Mg₃YSc₃ intermetallic [No. 176], (0001) face, 13.1 Å film
functional: OFR2
N(E) within ~0.2 eV of EF: 1.710 states/eV per atom

amorphous Zr66Al21Ta13 oxide
functional: r²SCAN with HSE06's shift
remark: a learned potential made the glass
calculated Tauc gap: 5.021 eV
n (λ = 633 nm): 2.131

AgCuF5 [Cmcm]
functional: r²SCAN+rVV10
theoretical density: 4.37 g/cm^3

cerium iron hydride (Ce₂Fe₁₇H₃) [No. 166]
functional: DFT-r2SCAN
cerium 5d density of states at the Fermi energy per eV per cerium atom: 0.36
cerium 4f density of states at the Fermi energy per eV per cerium atom: 1.88
iron 3d density of states at the Fermi energy per eV per iron atom: 0.45
hydrogen 1s density of states at the Fermi energy per eV per hydrogen atom: 0.057

MgCd₃S₃Se [No. 8]
functional: DFT-PBEsol
vt (polycrystal): 1.948 km s⁻¹
Debye temperature from elastic wave velocities: 223.5 K

Ag₂ZnAl intermetallic [No. 8]
functional: DFT-r2SCAN
Fermi-level density of states: 0.22 per eV per atom

Sc2HfRh [Cmcm]
functional: DFT-r2SCAN
Fermi-level density of states: 0.88 per eV per atom

vanadium molybdenum silicide (V₄MoSi₃) [No. 65], at 2 GPa
functional: DFT-r2SCAN
calculated bandgap energy: 0.00 eV